Simulation summary

With r2SCAN+rVV10, we obtain for PdAuNiSn2 (P3m1) a unit cell volume of 90.40 Å³ and a number of formula units Z of 1.
With PET-MAD-S 1.6 (machine-learned potential), we obtain for Ba$_{2}$RuRhSn$_{2}$ (No. 115) a unit cell volume of 172.4 Å³, a number of formula units Z of 1 and a volume per atom of 28.73 Å³.